Computed values

WC-type molybdenum monocarbide, at 2.5 GPa | DFT-PBE (remark: without LO-TO splitting) | highest optical phonon frequency at Γ 599 1/cm